crystal & symmetry & theory & result \\
\hline
Fe₂GaVO₆ & P2₁/m & r²SCAN+U & cell volume (20 atoms) 219.8 Å³ \\
B2 CoGa & - & r²SCAN & cell volume 23.30 Å³; number of atoms in the cell 2; volume per atom 11.65 Å³ \\
WMo & R3̄m & vdW-DF2 & cell volume (hexagonal axes) 405.7 Å³; number of formula units Z 12 \\
LiIn₂Pb & P4/mmm & r²SCAN & cell volume 98.24 Å³; number of atoms in the cell 4 \\
ordered SrHf₀.₅Zr₀.₅O₃ & Fm3̄m & GGA-PBE & cell volume 576.4 Å³; number of atoms in the cell 40 \\
YCuS₂ & Pnma & r²SCAN+rVV10 & cell volume (Z = 4) 327.4 Å³ \\
Ga₃AlP₂Sb₂ & P3m1 & MS-PBEl & cell volume 200.4 Å³; number of formula units Z 1; volume per atom 25.05 Å³ \\
Ni₂Pt₃ & Cmmm & r²SCAN & cell volume 272.8 Å³; number of formula units Z 4 \\